- BiInTe (space group Pnma), (101) surface, ending in Te over InTe: r²SCAN+rVV10 outer atoms move out from slab middle (Te) 0.13 Å